r2SCAN+U shifted to the HSE06 gap predicts that CoMn3(PO4)4 (Pm) has a calculated onset–gap separation (E_onset − E_gap) of 0.15 eV, a threshold energy for direct absorption of 10 per micrometer of 2.81 eV, a linear absorption coefficient (direct transitions, 589 nm) of 0.00 per μm and a theoretical maximum power conversion efficiency of a 0.5 μm thick solar cell from direct absorption of 14.4 %.
r2SCAN shifted to the HSE06 gap gives Sc5FrS8 (C2/m) a calculated onset–gap separation (E_onset − E_gap) of 0.43 eV, a threshold energy for direct absorption of 10 per micrometer of 3.36 eV, a linear absorption coefficient (direct transitions, 589 nm) of 0.00 per μm and a theoretical maximum power conversion efficiency of a 0.5 μm thick solar cell from direct absorption of 4.4 %.
r2SCAN+U shifted to the HSE06 gap predicts that PtFeSbO6 (P-31c) has a calculated onset–gap separation (E_onset − E_gap) of 0.08 eV, a threshold energy for direct absorption of 10 per micrometer of 2.94 eV, a linear absorption coefficient (direct transitions, 589 nm) of 0.00 per μm and a theoretical maximum power conversion efficiency of a 0.5 μm thick solar cell from direct absorption of 7.3 %.
r2SCAN+rVV10 shifted to the HSE06 gap gives PtCo2Cs2Se4 (Fmmm) a calculated onset–gap separation (E_onset − E_gap) of 0.18 eV, a threshold energy for direct absorption of 10 per micrometer of 2.45 eV, a linear absorption coefficient (direct transitions, 589 nm) of 2.3 per μm and a theoretical maximum power conversion efficiency of a 0.5 μm thick solar cell from direct absorption of 19.5 %.
r2SCAN shifted to the HSE06 gap predicts that PaLiNSe (R-3m) has a calculated onset–gap separation (E_onset − E_gap) of 0.00 eV, a threshold energy for direct absorption of 10 per micrometer of 0.32 eV, a linear absorption coefficient (direct transitions, 589 nm) of 2.6 per μm and a theoretical maximum power conversion efficiency of a 0.5 μm thick solar cell from direct absorption of 2.4 %.
r2SCAN+rVV10 shifted to the HSE06 gap predicts that C12H9BrN2 (P-1) has a calculated onset–gap separation (E_onset − E_gap) of 0.00 eV, a threshold energy for direct absorption of 10 per micrometer of 2.17 eV and a theoretical maximum power conversion efficiency of a 0.5 μm thick solar cell from direct absorption of 21.1 %.
r2SCAN shifted to the HSE06 gap + spin-orbit coupling predicts that HfMgNa2Te4 (P2/m) has a calculated onset–gap separation (E_onset − E_gap) of 0.03 eV, a threshold energy for direct absorption of 10 per micrometer of 2.08 eV, a linear absorption coefficient (direct transitions, 589 nm) of 11 per μm and a theoretical maximum power conversion efficiency of a 0.5 μm thick solar cell from direct absorption of 18.1 %.
r2SCAN+rVV10 shifted to the HSE06 gap gives PbRbAs (P3m1) a calculated onset–gap separation (E_onset − E_gap) of 0.20 eV, a threshold energy for direct absorption of 10 per micrometer of 1.54 eV, a linear absorption coefficient (direct transitions, 589 nm) of 21 per μm and a theoretical maximum power conversion efficiency of a 0.5 μm thick solar cell from direct absorption of 18.3 %.